{"compound": "SnInBiBr₆", "space_group": "P3̄1c", "method": "HSE06", "calculated energy gap [eV]": 2.05}
{"compound": "AlAgGeO₄", "space_group": "I4̄", "method": "r2SCAN shifted to the HSE06 gap", "long-wavelength index of refraction": 1.70, "optical permittivity ε_opt": 2.89, "optical constant n at 589 nm": 1.72, "long-wavelength birefringence": 0.008, "double refraction for 589 nm light": 0.009, "Abbe number": 42}
{"compound": "KScS₂O₈ (101) surface", "space_group": "C2/m", "method": "r2SCAN+rVV10", "surface energy [J m-2]": 0.47}
{"compound": "LaYO₃ (lanthanum yttrium oxide)", "space_group": "R3c", "method": "r2SCAN+U ΔSCF, scaled to measurement", "estimated E_abs (Ce³⁺, lowest 4f→5d) [eV]": 3.41}
{"compound": "GdBaLiO₃", "space_group": "Cmcm", "method": "r²SCAN", "elastic stiffness C44 [GPa]": 14.9, "elastic stiffness C55 [GPa]": 66.1, "elastic stiffness C66 [GPa]": 40.4}
{"compound": "NpBi₂Rb₃Se₆", "space_group": "C2/m", "method": "HSE06", "calculated energy gap [eV]": 2.11}
{"compound": "AlZn₅Ca₆", "space_group": "Cmmm", "method": "r²SCAN", "width of the hyperbolic frequency range [eV]": 0.00, "average imaginary part of the interband relative permittivity (800–2500 nm)": 18}
{"compound": "MoSe₂(0001) with a MnPS₃(001) overlayer", "method": "r2SCAN+rVV10", "interfacial work of separation [J m-2]": 0.341, "minimum interfacial distance [Å]": 3.78, "potential step due to the interface dipole [eV]": -0.145}
{"compound": "Mo₂W₃Ta₂", "space_group": "R3̄m", "method": "HSE06", "calculated energy gap [eV]": 0.00}
{"compound": "AlTaO₄ (aluminum tantalate)", "space_group": "C2/m", "system": "O monovacancy (V_O), 4i position, fractional coordinates 0.14, 0, 0.03", "method": "r2SCAN with HSE06 band edges", "remark": "further charges may be stable", "ε(+2/+1) − E_v [eV]": 3.87, "E_c − ε(+2/+1) [eV]": 1.88, "ε(+1/0) − E_v [eV]": 4.20, "E_c − ε(+1/0) [eV]": 1.54, "ε(0/-1) − E_v [eV]": 5.10, "E_c − ε(0/-1) [eV]": 0.65}
{"compound": "WMgF₆", "space_group": "R3̄", "method": "r2SCAN+U", "elastic stiffness C15 [GPa]": 11.4}
{"compound": "TaTiTbN₄", "space_group": "Pnma", "method": "r²SCAN", "E_f [eV/atom]": -1.61}
{"compound": "TeSe₂", "space_group": "P2₁", "method": "r2SCAN+rVV10 and r2SCAN", "remark": "signs depend on the cell's orientation", "piezoelectric charge constant (d14) [pC/N]": 15.8, "piezoelectric charge constant (d16) [pC/N]": 11.8, "piezoelectric charge constant (d21) [pC/N]": 10.8, "piezoelectric charge constant (d22) [pC/N]": 109, "piezoelectric charge constant (d23) [pC/N]": -71.2, "piezoelectric charge constant (d25) [pC/N]": -25.9}
{"compound": "V₂Si", "space_group": "Pnma", "method": "r²SCAN", "bare Drude plasma energy [eV]": 3.29, "minimum unscreened plasma energy over polarizations [eV]": 2.83, "lowest plasmon frequency [eV]": 21.21, "total solar absorptance of an opaque surface [%]": 42, "visible light transmittance of a 10 nm film [%]": 18, "width of the hyperbolic frequency range [eV]": 0.00}
{"compound": "NbRb₅S₄Cl₂", "space_group": "Amm2", "method": "r2SCAN+rVV10", "EFG V_zz (Nb) [×10²¹ V/m²]": 1.33, "electric field gradient asymmetry η at the niobium nucleus": 0.98, "modulus of the niobium nuclear quadrupole coupling e²Qq/h [MHz]": 10.3, "highest ν_NQR(Nb) [MHz]": 1.57, "EFG V_zz (Cl) [×10²¹ V/m²]": -1.77, "electric field gradient asymmetry η at the chlorine nucleus": 0.03}
{"compound": "Sc2TiCoC3", "space_group": "P4/mmm", "system": "double counting: fixed, bands: r2scan, kelvin: 600", "method": "r2SCAN+DMFT at 600 K with a fixed double counting", "magnetic-ion character at the poorer band edge in DMFT, set to 0 if gapless or if a wide band determines the gap [%]": 0.00}